DFT results

Task: estimate the DD-r²SCANH result for GaAl₄N₅ (I4/m, tetragonal) (pressurized to 4 GPa).
Answer: theoretical min. direct gap 6.072 eV

Q: What does r2SCAN meta-GGA give for Ba2ScSbO6 (Fm-3m) (at 300 K)?
A: The lattice component of thermal conductivity (κl) is 8.9 W/m·K, the kL (no isotope scattering) is 9.0 W/m·K, the polycrystalline lattice thermal conductivity (100 nm grain size) is 5.5 W/m·K, the lattice thermal diffusivity (D_lat) is 3.7 mm²/s, the CV per unit volume is 2.42 MJ/(m³ K) and the mode-heat-capacity-weighted average anharmonic linewidth as a percentage of frequency is 1.5.

Task: estimate the r2SCAN meta-GGA result for CaAu₂Ge (Cmcm, orthorhombic).
Answer: reflectance trough wavelength 630 nm and R_min at the reflectivity dip 43 %

Task: estimate the r2SCAN meta-GGA result for Ca₄PdN (C2/c, monoclinic).
Answer: volume-specific absorption cross-section σ_abs/V of a small sphere in H₂O (400–700 nm) 33 μm²/μm³ and volume-specific absorption cross-section σ_abs/V of a small sphere in H₂O (700–1350 nm) 13 μm²/μm³

Q: What does r²SCAN+SOC give for electron carriers in Al₃O₃N (R3̄m, rhombohedral)?
A: The Seebeck coefficient at 900 K and a carrier concentration of 1e+18 cm⁻³ is -515 μV/K, the Seebeck coefficient at 900 K and a carrier concentration of 1e+19 cm⁻³ is -319 μV/K and the Seebeck coefficient at 900 K and a carrier concentration of 1e+20 cm⁻³ is -141 μV/K.

Q: What does r2SCAN meta-GGA give for Y2AuGe (Amm2)?
A: The net magnetic moment μ is 0.0 μB per atom.

Q: What does r2SCAN meta-GGA give for a Ca(Hf)-Zr(Hf) pair in m-HfO₂?
A: The pairing energy (energy released on pairing) for (Ca(Hf)–Zr(Hf))²⁻ formed from Ca(Hf)²⁻ + Zr(Hf)⁰ is 0.05 eV.

Task: estimate the r²SCAN+rVV10 result for CsTe₄ (P2₁/c, monoclinic).
Answer: energy above the convex hull 0.0 meV atom⁻¹, cohesion energy 2.64 eV/atom, volumetric mass density 5.27 g/cm³ and ΔEf with SOC -0.477 eV/atom